Simulation summary

* 2H-silicon carbide, $\mathrm{Sc_{Si}}$: the study of a defect (r²SCAN, against HSE06's band edges, with one trapped carrier's self-interaction removed) energy of formation of the defect with the Fermi energy at the gap centre, in the growth limit that favours it 2.43 eV
* tetragonal CdZnTe$_2$ (space group I$\bar{4}$2d, tetragonal), $\mathrm{Pb_{Te}}$: the study of a defect (r²SCAN+rVV10, against HSE06's band edges) energy of formation of the defect with the Fermi energy at the gap centre, in the growth limit that favours it 2.13 eV
* monoclinic Cu$_2$SiS$_3$ (space group Cc, monoclinic), $\mathrm{Hg_{Si}}$: the study of a defect (r²SCAN, against HSE06's band edges) energy of formation of the defect with the Fermi energy at the gap centre, in the growth limit that favours it 1.68 eV
* tetragonal GaB$_4$As$_5$ (space group I$\bar{4}$, tetragonal), $\mathrm{Be_{B}}$: the study of a defect (r²SCAN+rVV10, against HSE06's band edges) energy of formation of the defect with the Fermi energy at the gap centre, in the growth limit that favours it -0.07 eV
* rhombohedral Y$_3$BiO$_6$ (space group R$\bar{3}$, rhombohedral), $\mathrm{Ag_{i}}$: the study of a defect (r²SCAN, against HSE06's band edges, with one trapped carrier's self-interaction removed) energy of formation of the defect with the Fermi energy at the gap centre, in the growth limit that favours it 3.15 eV, interstitial formation energy at mid-gap (elemental reference) 3.15 eV
* tetragonal magnesium boron nitride (space group P4/mmm, tetragonal), $\mathrm{Ni_{Mg}}$: the study of a defect (r²SCAN, against HSE06's band edges, with one trapped carrier's self-interaction removed) energy of formation of the defect with the Fermi energy at the gap centre, in the growth limit that favours it 1.24 eV, ΔH$_f$ of the defect at E$_F$ = E$_{VBM}$ + E$_g$/2 on its energetically preferred site, in its most favorable growth limit 1.24 eV
* monoclinic Cu$_2$P$_7$ (space group C2/m, monoclinic), $\mathrm{Rh_{P}}$: the study of a defect (r²SCAN, against HSE06's band edges) energy of formation of the defect with the Fermi energy at the gap centre, in the growth limit that favours it 2.34 eV
* La2Mo2O9 (space group P1), interstitial Zn: the study of a defect (r²SCAN, against HSE06's band edges, with one trapped carrier's self-interaction removed) energy of formation of the defect with the Fermi energy at the gap centre, in the growth limit that favours it -0.31 eV, interstitial formation energy at mid-gap (elemental reference) -1.04 eV
* C5H4O2N4 (space group P-1), Co on N's site: the study of a defect (r²SCAN+rVV10, against HSE06's band edges) energy of formation of the defect with the Fermi energy at the gap centre, in the growth limit that favours it 2.24 eV
* orthorhombic BaAl$_4$O$_7$ (space group Pnma, orthorhombic), $\mathrm{S_{i}}$: the study of a defect (r²SCAN, against HSE06's band edges) energy of formation of the defect with the Fermi energy at the gap centre, in the growth limit that favours it 3.18 eV, interstitial formation energy at mid-gap (elemental reference) 2.56 eV
* Zn2GaPN4 (space group Pm), Cu on Ga's site: the study of a defect (r²SCAN, against HSE06's band edges, with one trapped carrier's self-interaction removed) energy of formation of the defect with the Fermi energy at the gap centre, in the growth limit that favours it 2.66 eV
* orthorhombic InAlN$_2$ (space group Pmc2$_1$, orthorhombic), $\mathrm{Co_{In}}$: the study of a defect (r²SCAN, against HSE06's band edges) energy of formation of the defect with the Fermi energy at the gap centre, in the growth limit that favours it 1.64 eV